Calculated properties

TiFePtNi [P4mm] by DFT-PBEsol (remark: another spin order may be lower) → net moment 2.60 μB/formula unit
Magnéli phase tetravanadium heptoxide by BLYP → total magnetic moment per formula unit 6.00 μB
FeRhPd [P4/nmm] by hybrid DFT (HSE06) (remark: another spin order may be lower) → magnetic moment per formula unit 4.65 μB
MnMo4 [R-3m] by DFT (LDA) (remark: not the ground state) → net magnetic moment per formula unit 0.00 μB
Be2GeSiN4 [P21] by DFT (r2SCAN) → net magnetic moment per formula unit 0.00 μB
scandium disilicate (Sc2Si2O7) [P-1] by DFT (r2SCAN) → net magnetic moment per formula unit 0.00 μB
RuCo5 [Amm2] by DFT-PBE → total magnetic moment 7.00 μB/formula unit
CsLiPuCl4 [P21/m] by r²SCAN+rVV10 → net magnetic moment per formula unit 6.00 μB
SrZnOTe [P63mc] by HSEsol → net magnetic moment per formula unit 0.00 μB
chromium diiodide (CrI2) [P-31m] by r²SCAN+rVV10 → net magnetic moment 4.00 μB/formula unit
Rb2SbClF4 [Cmcm] by DFT (r2SCAN) → total spin moment per formula unit 0.00 μB
SrGeO2(OH)2 [Cc] by hybrid DFT (HSE06) → total spin moment 0.00 μB/formula unit